Q: What does DFT (r2SCAN) give for a neutral Ge vacancy in YRhGe2 (Immm) (site 4i at 0 0 0.42, Ge-rich)?
A: The formation energy of the unrelaxed defect is 2.35 eV and the total magnetic moment change ΔM is 0.0 μ_B.

Q: What does hybrid DFT (HSE06) give for Al2GaIn3As2P4 (Cm, monoclinic)?
A: The ΔE_mix vs. Cm In3GaAl2As6 and Cm In3GaAl2P6 is 0.332 meV/atom.

Q: What does r2SCAN+rVV10 give for SrErCuTe3 (Cmcm)?
A: The EFG tensor eigenvalue Vzz for Sr is -2.31 ×10²¹ V/m², the EFG asymmetry parameter η at the Sr site is 0.43, the modulus of the strontium nuclear quadrupole coupling e²Qq/h is 17.0 MHz, the Sr NQR frequency ν_NQR (highest line) is 2.79 MHz, the EFG tensor eigenvalue Vzz for Cu is 0.72 ×10²¹ V/m² and the EFG asymmetry parameter η at the Cu site is 0.55.

Task: estimate the DFT (LDA) result for HfCdGa2 (P4/mmm).
Answer: enthalpy of formation -0.35 eV per atom

Task: estimate the r2SCAN+U result for AuNiAgO4 (Imma, orthorhombic).
Answer: mean phonon frequency 305 cm⁻¹, Debye temperature from the mean phonon frequency 586 K, width of the widest forbidden frequency range between phonon bands 0 cm⁻¹, vibrational energy at 0 K 56.8 meV/atom and specific heat cv at 298 K 0.332 J g⁻¹ K⁻¹

Task: estimate the DFT (r2SCAN) result for Ga4AuSr (Cmcm, orthorhombic).
Answer: σ_abs/V for a small spherical nanoparticle in water at λ = 400–700 nm 13 μm²/μm³ and σ_abs/V for a small spherical nanoparticle in water at λ = 700–1350 nm 3.0 μm²/μm³

Task: estimate the DFT (r2SCAN) result for SmRhIn (P-62m).
Answer: R at λ = 450 nm 55 %, R at λ = 550 nm 49 %, R at λ = 633 nm 47 % and R at λ = 650 nm 47 %

Task: estimate the DFT (r2SCAN) result for Na6Zn(SO4)4·2H2O (P-1, triclinic).
Answer: shear modulus 22.8 GPa, E 58.2 GPa, negative ratio of transverse to axial strain 0.28, crystal density 2.79 g/cm³, modulus of hydrostatic compression 42.4 GPa and Ranganathan–Ostoja-Starzewski anisotropy index 0.56

Task: estimate the hybrid DFT (HSE06) result for BaTiOF4 (Pbcm).
Answer: magnetization M 0.00 Bohr magnetons per atom

Task: estimate the DFT-PBEsol result for rhombohedral double perovskite TaBiBa2O6 (remark: doubtful: two programs disagree under PBEsol).
Answer: static dielectric constant κ 92.7

Q: What does DFT (r2SCAN) give for Al(Ag)⁰ in Al7Ag2La3 (R-3m, rhombohedral) (48-atom cell)?
A: The DOS within ~0.4 eV of EF is 0.361 states/eV per atom.

Q: What does DFT (r2SCAN) give for Mn2CeNa3Se6 (C2/m, monoclinic)?
A: The maximum ρλ over the transport axes is 277 ×10⁻¹⁶ Ω m² and the degree of spin polarization of the current is 100 %.

Q: What does DFT (r2SCAN) give for ZrGaCuS3 (Cmcm, orthorhombic)?
A: The modulus of the gallium nuclear quadrupole coupling e²Qq/h is 7.96 MHz, the Ga NQR frequency ν_NQR (highest line) is 4.04 MHz, the EFG tensor eigenvalue Vzz for Zr is 3.91 ×10²¹ V/m², the EFG asymmetry parameter η at the Zr site is 0.16, the modulus of the zirconium nuclear quadrupole coupling e²Qq/h is 16.6 MHz and the Zr NQR frequency ν_NQR (highest line) is 4.96 MHz.

Q: What does r2SCAN+U and HSE06 give for MnTe2O5 (Pbcn)?
A: The ε∞ is 4.11, the ionic contribution to the dielectric constant is 10.7, the index of refraction (n) is 2.03, the linear birefringence is 0.064, the sub-bandgap reflectance is 0.115 and the electronic polarizability volume is 15.1 Å³ per formula unit.

Task: estimate the DFT (r2SCAN) result for In3Cu8Mg (P3m1, trigonal).
Answer: shear modulus 46.2 GPa, E 122 GPa, negative ratio of transverse to axial strain 0.32, crystal density 8.43 g/cm³, modulus of hydrostatic compression 116 GPa and Ranganathan–Ostoja-Starzewski anisotropy index 0.03

Task: estimate the r2SCAN+rVV10 result for Y8P3Te3Se (R-3m, rhombohedral).
Answer: Y 4d PDOS per atom integrated over occupied states 2.1, P 3p PDOS per atom integrated over occupied states 3.9, occupied P 3p band center relative to the Fermi level -3.43 eV, Te 5s PDOS per atom integrated over occupied states 1.6, occupied Te 5s band center relative to the Fermi level -12.49 eV and Te 5p PDOS per atom integrated over occupied states 4.6